Calculated properties

With r2SCAN meta-GGA, we obtain for Y<sub>2</sub>Ga<sub>2</sub>Sn in P4/mbm a Re(ε) at 633 nm of 2.8 and an optical dielectric constant (imaginary part, 633 nm) of 25.
With r2SCAN meta-GGA, we obtain for Cu<sub>11</sub>Al<sub>9</sub> in C2/m a cell volume per atom of 13.5 Å3/atom.
Calculations on AuGaSiF6 in R3m with r2SCAN meta-GGA yield a ΔH<sub>f</sub> of -2.47 eV atom⁻¹.
Calculations on CsZnO in Immm with r2SCAN+rVV10 yield a magnitude of e²qQ/h at the Zn site of 53.2 MHz, a highest Zn NQR frequency of 15.6 MHz, an EFG V<sub>zz</sub> (O) of -1.93 ×10²¹ V/m², an O quadrupolar asymmetry parameter η<sub>Q</sub> of 0.86, a magnitude of e²qQ/h at the O site of 1.19 MHz and a highest O NQR frequency of 0.323 MHz.